Compound	Space group	Method	Energy relative to the wurtzite structure [meV/atom]
GaN	P63/mmc	GFN1-xTB (tight binding)	430.2